DFT results

When Ba2Cd2P2O (space group I4/mmm) is calculated with DFT-PBEsol, the volume of the conventional unit cell (14 atoms) is 333.3 Å³ and the volume per atom is 23.81 Å³.
When V2MoSi (space group Ama2) is calculated with DFT-r2SCAN, the volume of the conventional unit cell (16 atoms) is 213.6 Å³ and the volume per atom is 13.35 Å³.
When Ag₂CoNb₄ (space group Cmmm) is calculated with DFT-r2SCAN, the volume of the conventional unit cell is 231.7 Å³ and the number of atoms in the cell is 14.
When TlBiAs₂O₈ (space group C2) is calculated with r²SCAN+rVV10, the volume of the conventional unit cell is 323.8 Å³ and the number of formula units Z is 2.
We ran r²SCAN+rVV10 on C₄H₁₄Ga₂N₂Se₅ (space group C2/c) and found that its volume of the conventional unit cell is 1398 Å³, its number of atoms in the cell is 108 and its volume per atom is 12.94 Å³.
We ran DFT-r2SCAN on NbP₃O₉ (space group Cc) and found that its volume of the conventional unit cell (52 atoms) is 705.6 Å³ and its volume per atom is 13.57 Å³.
We ran OFR2 on Ta₃S (space group Pm3̄n) and found that its volume of the conventional unit cell is 130.1 Å³ and its number of formula units Z is 2.
We ran DFT-r2SCAN on Tl₃Y₅ (space group P6₃/mcm) and found that its volume of the conventional unit cell is 468.8 Å³ and its number of atoms in the cell is 16.
When C16H22Br6F2N2Sn (space group P-1) is calculated with BEEF-vdW, the volume of the conventional unit cell is 672.1 Å³ and the number of formula units Z is 1.
We ran DFT-r2SCAN on Ca2Al2Ge2Te (space group P3m1) and found that its volume of the conventional unit cell is 172.3 Å³ and its number of atoms in the cell is 7.
We ran DFT-PBEsol on Y5Ru4Ni (space group P4/mmm) and found that its volume of the conventional unit cell (10 atoms) is 188.1 Å³ and its volume per atom is 18.81 Å³.
When FeCoCl₆ (space group R3) is calculated with r²SCAN+U, the volume of the conventional unit cell (hexagonal axes) is 553.4 Å³, the number of formula units Z is 3 and the volume per atom is 23.06 Å³.
We ran DFT (LDA) on GeSi₂ (space group Imm2) and found that its volume of the conventional unit cell (Z = 4) is 242.8 Å³.
When CuFe₃ (space group Pm3̄m) is calculated with DFT-PBEsol, the volume of the conventional unit cell (Z = 1) is 43.46 Å³.
We ran MACE-MPA-0 (machine-learned potential) on Ba3HfZr2O9 (space group P4/mmm) and found that its volume of the conventional unit cell is 228.6 Å³ and its number of formula units Z is 1.
When brannerite-type zinc metavanadate is calculated with DFT-PBEsol, the volume of the conventional unit cell (18 atoms) is 196.5 Å³ and the volume per atom is 10.92 Å³.
We ran DFT-PBEsol on VTiO₄ (space group Cmmm) and found that its volume of the conventional unit cell (12 atoms) is 120.4 Å³.
When spinel In₅AgS₈ is calculated with r²SCAN+rVV10, the volume of the conventional unit cell is 1272 Å³, the number of atoms in the cell is 56 and the volume per atom is 22.72 Å³.
When Mg₅S₂SeTe₂ (space group Cm) is calculated with BLYP+D3(BJ), the volume of the conventional unit cell is 532.5 Å³ and the number of atoms in the cell is 20.
When MgTe3 (space group Cmcm) is calculated with HSEsol, the volume of the conventional unit cell (Z = 4) is 506.1 Å³.
When ZnTe₂ (space group Pa3̄) is calculated with r²SCAN+rVV10, the volume of the conventional unit cell (Z = 4) is 319.6 Å³.
When Ta₂LiNaO₆ (space group R3) is calculated with DFT-PBE, the volume of the conventional unit cell (hexagonal axes) is 350.3 Å³ and the number of atoms in the cell is 30.
We ran DFT-PBEsol on rock-salt silver bromide and found that its volume of the conventional unit cell (Z = 4) is 182.7 Å³ and its volume per atom is 22.84 Å³.
When MgZrRhZn (space group F-43m) is calculated with DFT-r2SCAN, the volume of the conventional unit cell is 269.4 Å³, the number of atoms in the cell is 16 and the volume per atom is 16.84 Å³.
When AuSrSb (space group P6₃/mmc) is calculated with optB88-vdW, the volume of the conventional unit cell (Z = 2) is 170.4 Å³.
When Al₂ScB₆ (space group Pbam) is calculated with DFT-r2SCAN, the volume of the conventional unit cell (Z = 4) is 324.7 Å³.
We ran DFT-r2SCAN on TaHfC (space group R3̄m) and found that its volume of the conventional unit cell (hexagonal axes) is 268.7 Å³ and its number of formula units Z is 6.
When Ni₂Pt₂SrBa (space group Imm2) is calculated with DFT-HSE06, the volume of the conventional unit cell is 227.0 Å³ and the number of atoms in the cell is 12.
When Fe11Ti5O24 (space group P1) is calculated with DFT-r2SCAN, the volume of the conventional unit cell is 409.2 Å³ and the number of atoms in the cell is 40.
When TaLaMgBaO₆ (space group F4̄3m) is calculated with MACE-MPA-0 (machine-learned potential), the volume of the conventional unit cell (40 atoms) is 534.9 Å³.
We ran rSCAN on Al₅CuRu₂ (space group Pmm2) and found that its volume of the conventional unit cell (8 atoms) is 110.0 Å³.
When Al₆PAs₅ (space group C222) is calculated with r²SCAN+D3(BJ)-ATM, the volume of the conventional unit cell (24 atoms) is 533.6 Å³ and the volume per atom is 22.23 Å³.